First-principles data

Within r2SCAN with HSE06 band edges, H_i in sodium platinum hydride Na2PtH6 (Fm-3m, #225) (in equilibrium with the phases into which the crystal would decompose) is found to have an E_f(q = +1, EF = E_VBM) of -1.09 eV, an E_f(q = 0, EF = E_VBM) of 2.06 eV and an E_f(q = -1, EF = E_VBM) of 5.85 eV. Within r2SCAN+rVV10, the potassium palladium chloride KPdCl3 (C2/m, #12) is found to have an effective mass of holes in the c direction of 4.1 m_e and a hole mass along the b-axis of 11 m_e.